Computed values

formula; space group; method; remark; result
Pb(HCO₂)₂; P2₁2₁2₁, no. 19; r2SCAN+rVV10; -; "unit cell volume 410.4 Å³; number of formula units Z 4"
PtRuNa₄Sb₄; C2/m, no. 12; DFT (PBE); -; "unit cell volume 516.9 Å³; number of atoms in the cell 20; volume per atom 25.84 Å³"
ZrIr; P4/mmm; DFT-LDA; -; unit cell volume (Z = 1) 33.87 Å³
Al₇Zn₂Ca₃; R3̄m, no. 166; r2SCAN meta-GGA; -; "unit cell volume (hexagonal axes) 711.4 Å³; number of formula units Z 3; volume per atom 19.76 Å³"
Zn₄Cd₂S₅Te; P3, no. 143; r2SCAN meta-GGA; -; unit cell volume (Z = 1) 272.9 Å³
La₂O₃; Pnma, no. 62; DFT (PBEsol); -; unit cell volume (20 atoms) 307.8 Å³
LiLaTiO4; P4/nmm; DFT (PBEsol); -; "unit cell volume 169.2 Å³; number of atoms in the cell 14; volume per atom 12.09 Å³"
AuIn5Se8; F-43m; DFT (PBEsol); -; "unit cell volume 1451 Å³; number of atoms in the cell 56; volume per atom 25.91 Å³"
RuTa₂Ti; Immm, no. 71; HSE12s; -; "unit cell volume 129.7 Å³; number of atoms in the cell 8"
C₂₂H₁₂S₄; P1̄, no. 2; r2SCAN+rVV10; doubtful: the cell isn't fully relaxed; "unit cell volume 812.8 Å³; number of atoms in the cell 76"
ordered CdS₀.₅Se₀.₅; I4̄2d, no. 122; r2SCAN meta-GGA; -; "unit cell volume 432.8 Å³; number of atoms in the cell 16"
stannite-type FeCu₂GeSe₄; -; r2SCAN meta-GGA; -; "unit cell volume 346.4 Å³; number of atoms in the cell 16"